First-principles data

- HfTiPd2Ge4 (P4mm): hybrid DFT (HSE06) volume of the conventional unit cell 130.3 Å³, number of formula units Z 1, volume per atom 16.29 Å³
- CdPbSnTe3 (Imm2): HSEsol unit cell volume 365.4 Å³, number of atoms in the cell 12
- Hg4STe3 (R3m): optPBE-vdW volume of the conventional unit cell (hexagonal axes, 24 atoms) 835.9 Å³, volume per atom 34.83 Å³
- ordered Cd0.25Zn0.75O (I-42m): DFT (r2SCAN) unit-cell volume (16 atoms) 204.5 Å³